| formula | symmetry | method | calculated direct band gap [eV] | calculated band gap including spin-orbit coupling [eV] | calculated minimum direct band gap with spin-orbit coupling [eV] |
|---|---|---|---|---|---|
| FrAuS | No. 63 | HSE | 2.80 | 2.50 | 2.68 |